Calculated properties

Crystal	System	Functional	Remark	Result
In2O3 glass	vanadium-for-In substitution	hybrid DFT (HSE06)	this method failed its lab check; a learned potential made the glass; often metastable	site-to-site standard deviation of the ε(+1/0) transition level relative to the valence band maximum 0.43 eV
HfO2 glass	F-for-O substitution	hybrid DFT (HSE06)	this method failed its lab check; a learned potential made the glass; the carrier often lies away from the defect	site-to-site standard deviation of the ε(+1/0) transition level relative to the valence band maximum 0.38 eV
Si4N2O5 glass	As-for-Si substitution	hybrid DFT (HSE06)	this method failed its lab check in oxides; a learned potential made the glass; HSE06 spreads holes too much in silica	site-to-site standard deviation of the ε(+1/0) transition level relative to the valence band maximum 0.52 eV; site-to-site standard deviation of the ε(0/-1) transition level relative to the valence band maximum 0.53 eV; site-to-site standard deviation of the ε(+1/-1) transition level relative to the valence band maximum 0.49 eV
TeO2 glass	Ge-for-Te substitution	hybrid DFT (HSE06)	this method failed its lab check; a learned potential made the glass; the carrier often lies away from the defect	site-to-site standard deviation of the ε(+1/0) transition level relative to the valence band maximum 0.18 eV; site-to-site standard deviation of the ε(0/-1) transition level relative to the valence band maximum 0.19 eV; site-to-site standard deviation of the ε(-1/-2) transition level relative to the valence band maximum 0.26 eV; site-to-site standard deviation of the ε(0/-2) transition level relative to the valence band maximum 0.17 eV